r2SCAN+rVV10 run on hexagonal Na3Sb finished: principal EFG component V_zz at the Sb site = 2.89 ×10²¹ V/m², η of the EFG at Sb = 0.00, absolute value of the nuclear quadrupole coupling constant of antimony = 38.0 MHz, highest zero-field quadrupole resonance frequency of the Sb nuclei = 11.4 MHz
r²SCAN run on K2AgF4 in P2_1/c, No. 14 (remark: without LO-TO splitting) finished: highest-frequency Γ mode without LO–TO splitting = 438 cm^-1
r2SCAN+rVV10 run on Na4Ge2Te5 in P-1, No. 2 finished: hole effective mass at 12° from the normal to the bc plane = 0.89 mₑ, hole mass along an axis tilted 12° from [01−1] = 1.4 mₑ, hole mass along an axis tilted 4° from [011] = 9.1 mₑ
r2SCAN+rVV10 run on La2OI3 in C2/m, No. 12 finished: occupation n_5d per La atom = 1.5, occupied La 5d band center relative to the valence band maximum = -3.62 eV, occupation n_4f per La atom = 0.2, occupied La 4f band center relative to the valence band maximum = -3.19 eV, occupation n_2p per O atom = 4.7, occupied O 2p band center relative to the valence band maximum = -4.93 eV
r2SCAN+SOC run on Ag2SiO3 in P212121 (remark: The undoped crystal's own electrons and holes change the coefficient by 10 μV/K or more up to 10¹⁹ per cm³ at 900 K, and the second set's often at heavier doping and lower temperature too. Those values, of which some even have their sign reversed, hang on the gap, and on giving electrons and holes the same relaxation time. r2SCAN usually makes a gap too narrow. HSE06 gives these bands a gap of 2.00 eV) finished: intrinsic Seebeck coefficient along the a axis at 600 K = -585 μV K⁻¹, intrinsic Seebeck coefficient along the a axis at 900 K = -468 μV K⁻¹, thermopower S (undoped, b direction, 600 K) = -700 μV K⁻¹, thermopower S (undoped, b direction, 900 K) = -502 μV K⁻¹, undoped c-axis Seebeck coefficient at 600 K = -781 μV K⁻¹, undoped c-axis Seebeck coefficient at 900 K = -564 μV K⁻¹
PBE0 run on rutile GeO2 in P4_2/mnm, No. 136, complex of arsenic incorporated on the germanium sublattice and a germanium monovacancy (AsGe–VGe) (remark: As_Ge–v_Ge can rearrange into a lower defect) finished: (2−/3−) thermodynamic transition level above the valence band edge = 2.16 eV
r²SCAN run on CsBa2Mo2ReO12 in C2/c, No. 15 finished: enthalpy of formation = -2.5 eV/atom
MACE-MPA-0 (machine-learned potential) run on ZrCo4Sn in F-43m, No. 216 finished: lowest optical phonon frequency at Γ (imaginary shown as negative) = 94.71 cm^-1
r2SCAN with HSE06 band edges run on ZnRh2Se4 in Fd-3m, No. 227, fluorine incorporated on the selenium sublattice (FSe), defect formation energy minimized over growth conditions (remark: further charges may be stable) finished: formation energy in the +1 charge state with the Fermi level at the valence band maximum = 0.87 eV, formation energy in the 0 charge state with the Fermi level at the valence band maximum = 1.96 eV
r²SCAN run on Li5AgCl6 in C2/m, No. 12 finished: convex hull distance ΔE_hull = 15 meV per atom, cohesive energy per atom = 3.36 eV/atom, density = 2.77 g cm⁻³
r²SCAN run on Zr4CoBi2 in I4/mcm finished: interband part of Im ε(ω) at a photon energy of 0.5 eV = 38, interband part of Im ε(ω) at a photon energy of 0.75 eV = 37, interband part of Im ε(ω) at a photon energy of 1 eV = 32, interband part of Im ε(ω) at a photon energy of 1.25 eV = 29, interband part of Im ε(ω) at a photon energy of 1.5 eV = 25, interband part of Im ε(ω) at a photon energy of 2 eV = 20
HSE run on ordered Mg0.25Cd0.75O in P-4m2, No. 115 finished: density = 5.799 g cm⁻³, average nearest-neighbor distance = 2.126 Å, unit-cell edge length a = 3.493 Å, cell length c = 9.989 Å, average distance from the O site to its 4 nearest neighbors = 2.151 Å
r²SCAN run on Pu2TcIn in P4/mmm, No. 123 finished: hyperbolic spectral bandwidth Δ(ħω) = 0.00 eV, mean imaginary dielectric constant ε₂ due to interband transitions at wavelengths of 800 to 2500 nm = 59
r2SCAN+SOC run on Be2Si2AsP3 in C2, No. 5, n-type conduction finished: absolute Seebeck coefficient S(T = 900 K) at doping level N = 1e+18 cm⁻³ = -607 μV K⁻¹, absolute Seebeck coefficient S(T = 900 K) at doping level N = 1e+19 cm⁻³ = -412 μV K⁻¹, absolute Seebeck coefficient S(T = 900 K) at doping level N = 1e+20 cm⁻³ = -233 μV K⁻¹, absolute Seebeck coefficient S(T = 900 K) at doping level N = 1e+21 cm⁻³ = -104 μV K⁻¹
r²SCAN run on Pt5Cu2Sn in Pbam, No. 55 finished: enthalpy of formation = -0.3 eV/atom
r²SCAN run on ZnSc2O4 in Fd-3m, No. 227 finished: orientation-averaged linear expansion coefficient α(300 K) = 7.1 10⁻⁶/K, linear thermal expansivity α averaged over the range 300–1000 K = 8.6 10⁻⁶/K, full-QHA average linear expansion coefficient α at 300 K = 7.3 10⁻⁶/K, average Gruneisen parameter at 300 K = 1.27, (∂P/∂T)_V at 300 K = 3.4 MPa/K, zero-point volume expansion = 0.75 % of volume
MS-B86bl run on In2Ga2AsSb3 in P4mm, No. 99 finished: electronic density of states near the Fermi level (within about 0.2 eV) = 0.575 states/eV per atom
r²SCAN run on La2AgIn in P4/mmm, No. 123 finished: absorption cross section per unit volume of a small sphere in water from 400 to 700 nm = 21 μm²/μm³, absorption cross section per unit volume of a small sphere in water from 700 to 1350 nm = 5.0 μm²/μm³
r²SCAN run on CoNi6Cu2 in P-6m2, No. 187 finished: mean imaginary dielectric constant ε₂ due to interband transitions at wavelengths of 800 to 2500 nm = 40
r2SCAN+rVV10 run on Pd(001) deposited on HfGeO4(001) (remark: this method failed a lab check: a work of adhesion's change between two substrates) finished: ideal work of separation = 1.08 J m⁻², work of adhesion (lesser of the work of separation and twice the metal surface energy) = 1.08 J m⁻², contact angle θ = 119 deg
r²SCAN run on KBe2AlF8 in R-3m, No. 166 finished: average Bader volume per K atom = 23.6 Å3, average Bader volume per Be atom = 1.3 Å3, average Bader volume per Al atom = 3.0 Å3, average Bader volume per F atom = 16.2 Å3
r2SCAN+rVV10 run on orthorhombic Ta5B6(010)/tetragonal Mo5Si3(101) finished: shortest nearest-neighbour distance across the interface = 2.00 Å
r²SCAN run on hexagonal close-packed Zn finished: average on-site IFC (Zn) = 70 N/m
r²SCAN run on Sc3RhZn2 in Cmmm finished: density = 5.72 g cm⁻³, signed distance to the hull of all other phases (positive above) = 11 meV per atom, total DOS at the Fermi energy = 0.58 per eV per atom